AlB4P5 in R3m by HISS → cell volume V (hexagonal axes) 390.8 Å³, number of atoms in the cell 30
Mo2CrMn3 in R-3m, no. 166 by MACE-MPA-0 (machine-learned potential) → cell volume V (hexagonal axes, Z = 3) 230.9 Å³
Au3SbSeTe3 in R3m, no. 160 by r²SCAN+D3(BJ) → cell volume V (hexagonal axes) 619.9 Å³, number of formula units Z 3
Ni16CoSi7O32 in Cm, no. 8 by r²SCAN+U → cell volume V (112 atoms) 1139 Å³